Simulation summary

With r²SCAN, we obtain for YRh3B2 (P6/mmm, hexagonal) a unit cell volume (Z = 1) of 78.48 Å³ and a volume per atom of 13.08 Å³.

Calculations on LaIn3 (Pm-3m, cubic) with CHGNet 0.3.0 (machine-learned potential) yield a cell volume of 110.2 Å³ and a number of atoms in the cell of 4.

Calculations on bcc Cr with r²SCAN yield a unit cell volume of 25.98 Å³ and a number of atoms in the cell of 2.

With Stillinger-Weber (force field), we obtain for Cd3ZnS2Se2 (Pm, monoclinic) a unit cell volume of 199.7 Å³ and a number of formula units Z of 1.

With r²SCAN, we obtain for NaTlO2 (R-3m) a cell volume V (hexagonal axes, Z = 3) of 161.2 Å³.

With MACE-MPA-0 (machine-learned potential), we obtain for Co2CuPtNi2Si6 (Pm, monoclinic) a unit cell volume (Z = 1) of 162.4 Å³.

Calculations on CaRhPtAl5 (Imm2) with r²SCAN yield a unit cell volume (Z = 2) of 288.5 Å³.

Calculations on Cu2AlS3 (Cc) with HSE yield a cell volume V of 445.9 Å³ and a number of atoms in the cell of 24.